First-principles data

Q: What does MN15-L give for Mo<sub>2</sub>CrPtN [No. 123] (remark: doubtful; other calculations of this phase find no net moment)?
A: The magnetic moment per formula unit is 0.96 μB.

Q: What does r²SCAN+rVV10 give for Os3Te8 [R-3]?
A: The magnetic moment per formula unit is 0.00 μB.

Q: What does DFT (r2SCAN) give for Rb<sub>3</sub>AlF<sub>6</sub> [No. 12]?
A: The magnetic moment per formula unit is 0.00 μB.

Q: What does r²SCAN+U give for Cs<sub>3</sub>VOF<sub>5</sub> [No. 107]?
A: The magnetic moment per formula unit is 1.0 μB.

Q: What does hybrid DFT (HSE06) give for Bi<sub>3</sub>NbO<sub>7</sub> [No. 20]?
A: The magnetic moment per formula unit is 0.00 μB.

Task: estimate the r²SCAN+U+rVV10 result for CuZn<sub>3</sub>O<sub>4</sub> [No. 7] (remark: the magnetic order is undecided).
Answer: magnetic moment per formula unit 0.00 μB

Task: estimate the DFT (r2SCAN) result for Ba<sub>3</sub>Cu<sub>2</sub>O<sub>6</sub> [No. 139].
Answer: magnetic moment per formula unit 0.00 μB

Q: What does DFT (r2SCAN) give for Ca2MgZn2 [P4/mbm]?
A: The magnetic moment per formula unit is 0.00 μB.